Simulation summary

crystal  symmetry  method  result
BaAl2Te4  P4/nbm  r2SCAN+rVV10  Fröhlich coupling constant for electrons 0.80; large electron polaron binding energy 17.8 meV; mean LO-phonon energy ELO 22 meV; total (electronic + ionic) dielectric constant used for polaron modeling 9.3
RbInBr3  R-3  r2SCAN+rVV10  Fröhlich coupling constant for electrons 3.11; large electron polaron binding energy 47.8 meV; Fröhlich coupling constant for holes 6.79; mean LO-phonon energy ELO 15 meV; total (electronic + ionic) dielectric constant used for polaron modeling 12.6
HfS2  P-3m1  DFT-r2SCAN  Fröhlich coupling constant for electrons 1.80; large electron polaron binding energy 64.1 meV; mean LO-phonon energy ELO 35 meV; ε∞ (polaron model input) 6.96; total (electronic + ionic) dielectric constant used for polaron modeling 24.8
RbGeCl3  P21/m  r2SCAN+rVV10  Fröhlich coupling constant for electrons 4.50; large electron polaron binding energy 106.9 meV; Fröhlich coupling constant for holes 6.52; mean LO-phonon energy ELO 23 meV; total (electronic + ionic) dielectric constant used for polaron modeling 5.6
Ra2BiNbO6  I4/m  DFT-r2SCAN  Fröhlich coupling constant for electrons 2.71; large electron polaron binding energy 192.7 meV
InBr3  C2/m  r2SCAN+rVV10  Fröhlich coupling constant for electrons 1.85; large electron polaron binding energy 39.5 meV; Fröhlich polaron binding energy for holes 88.8 meV; mean LO-phonon energy ELO 21 meV; total (electronic + ionic) dielectric constant used for polaron modeling 7.0
NaCaP  F-43m  r2SCAN+rVV10  Fröhlich coupling constant for electrons 1.17; large electron polaron binding energy 46.5 meV; Fröhlich coupling constant for holes 3.03; Fröhlich polaron binding energy for holes 123.7 meV; mean LO-phonon energy ELO 39 meV; total (electronic + ionic) dielectric constant used for polaron modeling 9.2
Mg2Zn3Se5  I-4m2  DFT-r2SCAN  Fröhlich coupling constant for electrons 0.52; large electron polaron binding energy 17.7 meV; Fröhlich coupling constant for holes 1.26; Fröhlich polaron binding energy for holes 43.4 meV; mean LO-phonon energy ELO 34 meV; ε∞ (polaron model input) 5.44
ordered BiI2.5Cl0.5  Cm  r2SCAN+rVV10  Fröhlich coupling constant for electrons 2.10; large electron polaron binding energy 32.6 meV; mean LO-phonon energy ELO 15 meV; total (electronic + ionic) dielectric constant used for polaron modeling 44.1
RbAgTe  P4/nmm  r2SCAN+rVV10  Fröhlich coupling constant for electrons 0.96; large electron polaron binding energy 13.9 meV; total (electronic + ionic) dielectric constant used for polaron modeling 10.5; mean LO-phonon energy ELO 14 meV
Be5Sb2Br4  P31m  r2SCAN+rVV10  Fröhlich coupling constant for electrons 0.83; large electron polaron binding energy 38.3 meV; mean LO-phonon energy ELO 45 meV; total (electronic + ionic) dielectric constant used for polaron modeling 7.9